Calculations on ZrSc3N4 in Pm-3m with r2SCAN meta-GGA yield a cell volume of 92.08 Å³, a number of atoms in the cell of 8 and a volume per atom of 11.51 Å³.

Calculations on nickel selenide in Pca21 with r2SCAN meta-GGA yield a cell volume of 156.3 Å³, a number of formula units Z of 4 and a volume per atom of 19.54 Å³.

Calculations on GeSiC2 in P-6m2 with PBE+D3 yield a cell volume of 62.46 Å³ and a number of formula units Z of 1.

Calculations on Ce2NAs in P3m1 with GGA-PBEsol yield a cell volume of 100.0 Å³, a number of atoms in the cell of 4 and a volume per atom of 25.00 Å³.